According to DFT-r2SCAN, NbIrSn (No. 216) (for T = 300 K) has a wavenumber below which vibrational modes carry 50% of the heat current of 69 1/cm and a wavenumber below which vibrational modes carry 90% of the heat current of 166 1/cm.
At the r2SCAN+U level, orthorhombic CrVO4 (Cmcm) (at 300 K) shows a wavenumber below which vibrational modes carry 50% of the heat current of 98 1/cm and a wavenumber below which vibrational modes carry 90% of the heat current of 246 1/cm.
According to DFT-r2SCAN, YNb<sub>3</sub>S<sub>6</sub> (No. 193) (for T = 600 K) has a wavenumber below which vibrational modes carry 50% of the heat current of 75 1/cm and a wavenumber below which vibrational modes carry 90% of the heat current of 162 1/cm.
At the DFT-r2SCAN level, defect chalcopyrite manganese gallium sulfide (for T = 300 K) shows a wavenumber below which vibrational modes carry 50% of the heat current of 49 1/cm and a wavenumber below which vibrational modes carry 90% of the heat current of 83 1/cm.
At the DFT-r2SCAN level, diiron triselenide (Fe<sub>2</sub>Se<sub>3</sub>) (No. 12) (for T = 300 K) shows a wavenumber below which vibrational modes carry 50% of the heat current of 44 1/cm and a wavenumber below which vibrational modes carry 90% of the heat current of 135 1/cm.
At the DFT-r2SCAN level, L-Mg<sub>2</sub>NF (for T = 300 K) shows a wavenumber below which vibrational modes carry 50% of the heat current of 88 1/cm and a wavenumber below which vibrational modes carry 90% of the heat current of 267 1/cm.
At the DFT-r2SCAN level, Au<sub>3</sub>AsS<sub>3</sub> (No. 161) (for T = 300 K) shows a wavenumber below which vibrational modes carry 50% of the heat current of 27 1/cm and a wavenumber below which vibrational modes carry 90% of the heat current of 114 1/cm.
According to DFT-r2SCAN, Ni2Ge (Pnma) (at 300 K) has a wavenumber below which vibrational modes carry 50% of the heat current of 66 1/cm and a wavenumber below which vibrational modes carry 90% of the heat current of 185 1/cm.
According to DFT-r2SCAN, thorium nitride chloride (ThNCl) (No. 129) (for T = 600 K) has a wavenumber below which vibrational modes carry 50% of the heat current of 89 1/cm and a wavenumber below which vibrational modes carry 90% of the heat current of 456 1/cm.
According to r2SCAN+U, CoSn2O5 (Cmcm) (at 300 K) has a wavenumber below which vibrational modes carry 50% of the heat current of 59 1/cm and a wavenumber below which vibrational modes carry 90% of the heat current of 190 1/cm.
At the r2SCAN+rVV10 level, tantalum trisulphide (TaS<sub>3</sub>) (No. 12) (for T = 300 K) shows a wavenumber below which vibrational modes carry 50% of the heat current of 52 1/cm and a wavenumber below which vibrational modes carry 90% of the heat current of 126 1/cm.
According to DFT-r2SCAN, Be<sub>2</sub>Si<sub>2</sub>AsP<sub>3</sub> (No. 5) (for T = 300 K) has a wavenumber below which vibrational modes carry 50% of the heat current of 86 1/cm and a wavenumber below which vibrational modes carry 90% of the heat current of 179 1/cm.
According to DFT-r2SCAN, LiGa(SeO<sub>3</sub>)<sub>2</sub> (No. 122) (for T = 600 K) has a wavenumber below which vibrational modes carry 50% of the heat current of 52 1/cm and a wavenumber below which vibrational modes carry 90% of the heat current of 113 1/cm.
At the DFT-r2SCAN level, barium squarate (BaC<sub>4</sub>O<sub>4</sub>) (No. 140) (for T = 600 K) shows a wavenumber below which vibrational modes carry 50% of the heat current of 46 1/cm.
According to DFT-r2SCAN, La3ONSe2 (C2/m) (at 300 K) has a wavenumber below which vibrational modes carry 50% of the heat current of 46 1/cm and a wavenumber below which vibrational modes carry 90% of the heat current of 128 1/cm.
According to DFT-r2SCAN, Ta<sub>2</sub>Co (No. 140) (for T = 300 K) has a wavenumber below which vibrational modes carry 50% of the heat current of 76 1/cm and a wavenumber below which vibrational modes carry 90% of the heat current of 244 1/cm.
At the r2SCAN+U level, MgNiSiO4 (Pnma) (at 300 K) shows a wavenumber below which vibrational modes carry 50% of the heat current of 89 1/cm and a wavenumber below which vibrational modes carry 90% of the heat current of 204 1/cm.
According to DFT-r2SCAN, BT2 (BaTi<sub>2</sub>O<sub>5</sub>) (No. 62) (for T = 300 K) has a wavenumber below which vibrational modes carry 50% of the heat current of 57 1/cm and a wavenumber below which vibrational modes carry 90% of the heat current of 323 1/cm.
According to r2SCAN+rVV10, WMoTe3Se (P3m1) (at 300 K) has a wavenumber below which vibrational modes carry 50% of the heat current of 55 1/cm and a wavenumber below which vibrational modes carry 90% of the heat current of 93 1/cm.
At the DFT-r2SCAN level, Hf2ZrPt4Sb4 (I-42m) (at 600 K) shows a wavenumber below which vibrational modes carry 50% of the heat current of 40 1/cm and a wavenumber below which vibrational modes carry 90% of the heat current of 90 1/cm.
According to r2SCAN+rVV10, CsTmCdTe<sub>3</sub> (No. 63) (for T = 300 K) has a wavenumber below which vibrational modes carry 50% of the heat current of 31 1/cm and a wavenumber below which vibrational modes carry 90% of the heat current of 77 1/cm.
At the DFT-r2SCAN level, Ga<sub>2</sub>Ti<sub>7</sub>O<sub>6</sub> (No. 12) (for T = 600 K) shows a wavenumber below which vibrational modes carry 50% of the heat current of 90 1/cm and a wavenumber below which vibrational modes carry 90% of the heat current of 227 1/cm.
At the DFT-r2SCAN level, Mg<sub>2</sub>(SeO<sub>3</sub>)F<sub>2</sub> (No. 62) (for T = 600 K) shows a wavenumber below which vibrational modes carry 50% of the heat current of 72 1/cm and a wavenumber below which vibrational modes carry 90% of the heat current of 254 1/cm.
According to r2SCAN+U, BaMn<sub>2</sub>(P<sub>2</sub>O<sub>7</sub>)<sub>2</sub> (No. 2) (for T = 300 K) has a wavenumber below which vibrational modes carry 50% of the heat current of 73 1/cm and a wavenumber below which vibrational modes carry 90% of the heat current of 294 1/cm.
At the r2SCAN+U level, ferrous sulphite (FeSO<sub>3</sub>) (No. 148) (for T = 600 K) shows a wavenumber below which vibrational modes carry 50% of the heat current of 54 1/cm and a wavenumber below which vibrational modes carry 90% of the heat current of 159 1/cm.
According to r2SCAN+rVV10, zinc tin diarsenide (ZnSnAs<sub>2</sub>) (No. 160) (for T = 600 K) has a wavenumber below which vibrational modes carry 50% of the heat current of 41 1/cm and a wavenumber below which vibrational modes carry 90% of the heat current of 82 1/cm.
At the DFT-r2SCAN level, GdCuS<sub>2</sub> (No. 14) (for T = 300 K) shows a wavenumber below which vibrational modes carry 50% of the heat current of 38 1/cm and a wavenumber below which vibrational modes carry 90% of the heat current of 103 1/cm.
According to r2SCAN+rVV10, CdInPSe (R3m) (at 300 K) has a wavenumber below which vibrational modes carry 50% of the heat current of 33 1/cm and a wavenumber below which vibrational modes carry 90% of the heat current of 80 1/cm.
At the DFT-r2SCAN level, Ba<sub>2</sub>InGaO<sub>5</sub> (No. 74) (for T = 300 K) shows a wavenumber below which vibrational modes carry 50% of the heat current of 66 1/cm and a wavenumber below which vibrational modes carry 90% of the heat current of 408 1/cm.
At the r2SCAN+U+rVV10 level, Fe<sub>2</sub>(C<sub>2</sub>O<sub>4</sub>)(HPO<sub>4</sub>)<sub>2</sub>·2H<sub>2</sub>O (No. 2) (for T = 300 K) shows a wavenumber below which vibrational modes carry 50% of the heat current of 54 1/cm and a wavenumber below which vibrational modes carry 90% of the heat current of 188 1/cm.
At the DFT-r2SCAN level, YScS<sub>3</sub> (No. 62) (for T = 600 K) shows a wavenumber below which vibrational modes carry 50% of the heat current of 71 1/cm and a wavenumber below which vibrational modes carry 90% of the heat current of 223 1/cm.